Al7Gd8MnO24 in P-1 was studied in r2SCAN meta-GGA, where its unit-cell volume (Z = 1) equals 421.2 Å³.

CsSrSbO3 in P213 was studied in r2SCAN meta-GGA, where its unit-cell volume equals 576.5 Å³ and its number of formula units Z equals 4.

Within r2SCAN meta-GGA, O10Sm2Th2U in R-3m is found to have a unit-cell volume (hexagonal axes, Z = 3) of 626.9 Å³.

Within HSE06 hybrid DFT, In2Rb2SSe3 in Pm is found to have a unit-cell volume of 223.7 Å³ and a number of atoms in the cell of 8.

cubic GeTe in Fm-3m was studied in r2SCAN+rVV10, where its unit-cell volume equals 210.1 Å³ and its number of atoms in the cell equals 8.

Within r2SCAN meta-GGA, AsPZn in I212121 is found to have a unit-cell volume of 239.8 Å³, a number of atoms in the cell of 12 and a volume per atom of 19.98 Å³.

Within r2SCAN meta-GGA, Cd2O8Zr3 in C2/m is found to have a unit-cell volume of 368.8 Å³ and a number of atoms in the cell of 26.

Within vdW-DF-C09, Ag2PbSe2 in P-3m1 is found to have a unit-cell volume of 121.3 Å³, a number of formula units Z of 1 and a volume per atom of 24.26 Å³.

InMnNi2 in Fm-3m was studied in CHGNet 0.3.0 (machine-learned potential), where its unit-cell volume (Z = 4) equals 221.9 Å³.

Within r2SCAN meta-GGA, NbO10P3 in P1 is found to have a unit-cell volume of 428.4 Å³, a number of formula units Z of 2 and a volume per atom of 15.30 Å³.

MnAl3 in P63/mmc was studied in r2SCAN+rVV10, where its unit-cell volume equals 367.0 Å³, its number of formula units Z equals 6 and its volume per atom equals 15.29 Å³.

Within r2SCAN meta-GGA, BeO4U in Cmcm is found to have a unit-cell volume (24 atoms) of 294.2 Å³.

AgCl6Cs2Ga in P4/mmm was studied in DFT (PBEsol), where its unit-cell volume (Z = 1) equals 265.1 Å³.

Within r2SCAN+rVV10, Cl6RbRu in R-3 is found to have a unit-cell volume (hexagonal axes, 24 atoms) of 611.8 Å³.

Within HSE06 hybrid DFT, CaMg2Au3 in P4/mmm is found to have a unit-cell volume (Z = 1) of 118.4 Å³.

sulvanite-type Cu3Se4V was studied in DFT (PBE), where its unit-cell volume equals 183.1 Å³ and its number of atoms in the cell equals 8.